Simulation summary

DFT (r2SCAN) gives the (100) InAu$_{2}$Y$_{2}$ surface [P4/mbm] a surface energy of 1.20 J/m^2.